First-principles data

[r²SCAN+rVV10] Ba4Ge2Bi5 (space group P2/m, #10): occupation n_5p per Ba atom = 6.0, barium 5p band centre (filled states only, Fermi level at zero) = -13.87 eV, occupation n_4s per Ge atom = 1.6, germanium 4s band centre (filled states only, Fermi level at zero) = -8.14 eV, occupation n_4p per Ge atom = 3.2, germanium 4p band centre (filled states only, Fermi level at zero) = -2.37 eV
[r2SCAN] GaAuMg4 (space group P4/mmm, #123): occupation n_5d per Au atom = 9.8, gold 5d band centre (filled states only, Fermi level at zero) = -5.08 eV, occupation n_4s per Ga atom = 1.7, gallium 4s band centre (filled states only, Fermi level at zero) = -6.29 eV, occupation n_4p per Ga atom = 3.8, gallium 4p band centre (filled states only, Fermi level at zero) = -1.85 eV
[r²SCAN+rVV10] CeBi3S6 (space group P21/m): occupation n_5d per Ce atom = 1.7, occupation n_4f per Ce atom = 1.2, DOS-weighted average of E − E_VBM over occupied Ce 4f states = -0.24 eV, occupation n_6s per Bi atom = 1.9, DOS-weighted average of E − E_VBM over occupied Bi 6s states = -10.97 eV, occupation n_6p per Bi atom = 2.1
[r2SCAN] Ag3Mg (space group P63/mmc, #194): occupation n_4d per Ag atom = 9.9, silver 4d band centre (filled states only, Fermi level at zero) = -5.05 eV
[r²SCAN+rVV10] YCa4Se5 (space group I4/mmm, #139): occupation n_4d per Y atom = 2.1, occupation n_4p per Se atom = 5.2, selenium 4p band centre (filled states only, Fermi level at zero) = -4.37 eV
[r2SCAN] CaAuSe2O6 (space group C2/c, #15): occupation n_5d per Au atom = 9.2, DOS-weighted average of E − E_VBM over occupied Au 5d states = -3.56 eV, occupation n_4p per Se atom = 2.1, DOS-weighted average of E − E_VBM over occupied Se 4p states = -5.92 eV, occupation n_2p per O atom = 4.9, DOS-weighted average of E − E_VBM over occupied O 2p states = -3.87 eV
[r2SCAN] CaPd4ZnGa2 (space group R-3m): occupation n_4p per Ga atom = 2.4, gallium 4p band centre (filled states only, Fermi level at zero) = -3.17 eV
[r²SCAN+rVV10] InCsPo2 (space group I4/mcm, #140): occupation n_6p per Po atom = 4.5, DOS-weighted average of E − E_VBM over occupied Po 6p states = -1.39 eV